1. La2Ag4In5 (Immm): DFT (r2SCAN) distance to the convex hull 43 meV/atom, E_coh per atom 3.21 eV/atom, N(E_F) 0.39 per eV per atom, unenhanced Sommerfeld coefficient γ 10.1 mJ/(mol K²), ρ 8.07 g/cm3
2. Sc2RuIn (P4/mmm): PBEsol+DMFT electronic specific heat coefficient 2.992 mJ/(mol K²)
3. SbAs3 (R-3m): r2SCAN+rVV10 distance to the convex hull 15 meV/atom, E_coh per atom 2.98 eV/atom, N(E_F) 0.12 per eV per atom, unenhanced Sommerfeld coefficient γ 1.12 mJ/(mol K²), ρ 5.86 g/cm3, formation energy with SOC 0.010 eV/atom
4. TlCuHfSe3 (Cmcm): PET-OMAD-S (machine-learned potential) wavenumber of the lowest-lying optical phonon at the Brillouin zone centre (negative if imaginary) 31.14 cm-1, mean linear expansion coefficient α at 300 K 19.30 ×10⁻⁶ K⁻¹, thermodynamic Grüneisen parameter γ_th at 300 K 1.378, C_p at 300 K 148.26 J/(mol K), absolute entropy at 298.15 K 266.40 J/(mol K)
5. NiAs-type CoSb: DFT-PBEsol wavenumber of the lowest-lying optical phonon at the Brillouin zone centre (negative if imaginary) 155.1 cm-1, mean linear expansion coefficient α at 300 K 9.877 ×10⁻⁶ K⁻¹, linear thermal expansion coefficient perpendicular to the c axis at 300 K 9.815 ×10⁻⁶ K⁻¹, CTE ∥ c at 300 K 10.00 ×10⁻⁶ K⁻¹, thermodynamic Grüneisen parameter γ_th at 300 K 1.843, C_p at 300 K 48.72 J/(mol K) [expt.: linear thermal expansion coefficient = 12.5 10⁻⁶/K (300 K), heat capacity = 51.2 J/(mol K) (290 to 373 K)]
6. V3Al (P4/mmm): DFT (r2SCAN) distance to the convex hull 63 meV/atom, E_coh per atom 4.62 eV/atom, N(E_F) 0.41 per eV per atom, unenhanced Sommerfeld coefficient γ 3.84 mJ/(mol K²), ρ 5.26 g/cm3
7. YbSeO4 (Cmcm): DFT (r2SCAN) distance to the convex hull 186 meV/atom, E_coh per atom 4.42 eV/atom, N(E_F) 0.50 per eV per atom, unenhanced Sommerfeld coefficient γ 7.14 mJ/(mol K²), ρ 6.30 g/cm3, formation energy with SOC -1.763 eV/atom
8. Hf4RhCd (P4/mmm), on the lattice of Hf4RhIn: PBEsol+DMFT electronic specific heat coefficient 10.008 mJ/(mol K²)
9. BaRu4Sb12 (Im-3): DFT (r2SCAN) heat capacity at constant pressure (T = 300 K) 420 J/(mol K), specific heat c at T = 300 K 0.209 J/g·K, electronic part of the specific heat 7 J/(mol K)
10. non-crystalline (ZrO2)0.571(Bi2O3)0.143(WO3)0.286: r2SCAN+rVV10 (remark: a learned potential made the glass) lattice vibrational entropy at 300 K 2.65 k_B per atom, zero-point energy per atom 66.2 meV/atom
11. Ag5Mg3F12 (P-62m): DFT (r2SCAN) vibrational entropy S_vib at T = 50 K 82 J/(mol K), vibrational entropy S_vib at T = 100 K 208 J/(mol K), vibrational entropy S_vib at T = 200 K 432 J/(mol K), vibrational entropy S_vib at T = 298 K 600 J/(mol K), vibrational entropy S_vib at T = 600 K 926 J/(mol K), vibrational entropy S_vib at T = 1000 K 1176 J/(mol K)
12. Ru3PdAl4 (Im-3m): DFT (r2SCAN) mean linear expansion coefficient α at 300 K 8.018 ×10⁻⁶ K⁻¹, thermodynamic Grüneisen parameter γ_th at 300 K 1.834, C_p at 300 K 182.00 J/(mol K), absolute entropy at 298.15 K 197.60 J/(mol K)
13. oP10-CrB4(001) surface, 5.7 Å film: PBEsol+DMFT electronic specific heat coefficient 8.785 mJ/(mol K²)
14. MgAlBO4 (Pnma): DFT (r2SCAN) vibrational entropy S_vib at T = 50 K 0.7 J/(mol K), vibrational entropy S_vib at T = 100 K 7.7 J/(mol K), vibrational entropy S_vib at T = 200 K 37.1 J/(mol K), vibrational entropy S_vib at T = 298 K 71.4 J/(mol K), vibrational entropy S_vib at T = 600 K 161.7 J/(mol K), vibrational entropy S_vib at T = 1000 K 242.2 J/(mol K)
15. V4AuGeN2 (P-6m2): DFT (r2SCAN) distance to the convex hull 77 meV/atom, E_coh per atom 5.22 eV/atom, N(E_F) 0.46 per eV per atom, unenhanced Sommerfeld coefficient γ 8.64 mJ/(mol K²), ρ 8.58 g/cm3, formation energy with SOC -0.779 eV/atom
16. La3Mg3IrPt2 (P-62m): DFT (r2SCAN) distance to the convex hull 9 meV/atom, E_coh per atom 4.78 eV/atom, N(E_F) 0.65 per eV per atom, unenhanced Sommerfeld coefficient γ 13.86 mJ/(mol K²), ρ 8.50 g/cm3, formation energy with SOC -0.829 eV/atom
17. cubic Laves phase ScCo2: a learned potential, harmonic, on a structure that the potential relaxed and DFT didn't first phononic band gap edge ratio from a machine-learned interatomic potential (upper/lower, 1 when there is no gap) 1, zero-point energy from a machine-learned potential 35.6 meV/atom, harmonic lattice entropy at 298 K from ML force field phonons 87.3 J/(mol K)
18. Sr3Ag11 (Immm): DFT (r2SCAN) distance to the convex hull 22 meV/atom, E_coh per atom 2.83 eV/atom, N(E_F) 0.30 per eV per atom, unenhanced Sommerfeld coefficient γ 10.1 mJ/(mol K²), ρ 7.58 g/cm3
19. ScMgNb (P4/nmm): DFT (r2SCAN) distance to the convex hull 26 meV/atom, E_coh per atom 4.06 eV/atom, N(E_F) 0.70 per eV per atom, unenhanced Sommerfeld coefficient γ 4.92 mJ/(mol K²), ρ 4.14 g/cm3
20. Y3Co5B2 (P4/mbm): DFT (r2SCAN) distance to the convex hull 134 meV/atom, E_coh per atom 5.04 eV/atom, N(E_F) 0.42 per eV per atom, unenhanced Sommerfeld coefficient γ 9.9 mJ/(mol K²), ρ 6.93 g/cm3
21. Ag2Ni2AsP (P4mm), on the lattice of Rh2Ni2AsP: PBEsol+DMFT electronic specific heat coefficient 9.252 mJ/(mol K²)
22. CrB-type MnB: DFT (r2SCAN) distance to the convex hull 11 meV/atom, E_coh per atom 5.17 eV/atom, N(E_F) 0.31 per eV per atom, unenhanced Sommerfeld coefficient γ 1.46 mJ/(mol K²), ρ 6.54 g/cm3 [expt.: MnB (Pnma): Sommerfeld coefficient = 5.48 mJ/(mol K²), density = 6.37 g/cm³ (X-ray density)]
23. NaZnP (P4/nmm): DFT (r2SCAN) vibrational entropy S_vib at T = 50 K 8.1 J/(mol K), vibrational entropy S_vib at T = 100 K 30.3 J/(mol K), vibrational entropy S_vib at T = 200 K 69.3 J/(mol K), vibrational entropy S_vib at T = 298 K 96.3 J/(mol K), vibrational entropy S_vib at T = 600 K 146.7 J/(mol K), vibrational entropy S_vib at T = 1000 K 184.5 J/(mol K)
24. Rh6CoPt2, (100) film, about 11 Å thick (on the ordered crystal's own axes): PBEsol+DMFT electronic specific heat coefficient 65.619 mJ/(mol K²)